According to PBEsol, Mg2CdTeO6 (R3, No. 146) has a cell volume (hexagonal axes) of 345.0 Å³ and a number of formula units Z of 3.
At the r2SCAN+U level, Ra2MnPoO6 (Fm-3m) shows a cell volume of 588.4 Å³, a number of atoms in the cell of 40 and a volume per atom of 14.71 Å³.
At the r²SCAN level, Cs2Se2S (Pmc21, No. 26) shows a cell volume (20 atoms) of 795.6 Å³.
According to PBEsol, SrAlSnH (P3m1, No. 156) has a cell volume (Z = 1) of 85.81 Å³.
According to r²SCAN, Na4GeO4 (sodium orthogermanate) (P-1, No. 2) has a cell volume of 241.7 Å³ and a number of formula units Z of 2.
At the PET-OMat-S (machine-learned potential) level, Ru7Ni (P4/mmm) shows a cell volume of 110.8 Å³, a number of formula units Z of 1 and a volume per atom of 13.85 Å³.
According to SCAN, wurtzite silicon carbide has a cell volume (Z = 2) of 41.19 Å³.
According to PET-MAD-S 1.6 (machine-learned potential), Ba2AgSb (Fm-3m, No. 225) has a cell volume of 578.8 Å³ and a number of atoms in the cell of 16.